Simulation summary

Calculations on Zn2Ga6Sn (No. 123) with r2SCAN yield a volume of the conventional unit cell of 165.2 Å³ and a number of formula units Z of 1. With r2SCAN, we obtain for ZnCdHgSe2Te (Cm) a volume of the conventional unit cell (24 atoms) of 690.7 Å³. Calculations on Cd2AsCl2 (No. 14) with r2SCAN yield a volume of the conventional unit cell of 522.2 Å³ and a number of formula units Z of 4. With PBEsol, we obtain for NbGe2O6 (No. 162) a volume of the conventional unit cell (Z = 1) of 91.58 Å³ and a volume per atom of 10.18 Å³. With LDA, we obtain for Mg4P6N12S (No. 217) a volume of the conventional unit cell (46 atoms) of 564.1 Å³. With PBEsol, we obtain for TiMoN (No. 129) a volume of the conventional unit cell of 69.47 Å³, a number of atoms in the cell of 6 and a volume per atom of 11.58 Å³. With r2SCAN, we obtain for Ba4Co2Ti2O11 (I4/mmm) a volume of the conventional unit cell (Z = 2) of 508.1 Å³ and a volume per atom of 13.37 Å³. Calculations on Co2SiGe (P21) with SevenNet-0 (machine-learned potential) yield a volume of the conventional unit cell of 93.26 Å³, a number of atoms in the cell of 8 and a volume per atom of 11.66 Å³.